Calculations on In3Au6Bi2Sb [Cm] with GGA-PBEsol yield a cell volume V (24 atoms) of 561.4 Å³.
Calculations on FeRu3CoNi2 [Amm2] with GGA-PBEsol (remark: doubtful) yield a cell volume V of 328.1 Å³, a number of formula units Z of 4 and a volume per atom of 11.72 Å³.
With PET-MAD-S 1.6 (machine-learned potential), we obtain for V2CO [P63/mmc] a cell volume V (8 atoms) of 72.96 Å³.
With r²SCAN, we obtain for TlLaTe2 [P63/mmc] a cell volume V of 308.4 Å³ and a number of formula units Z of 2.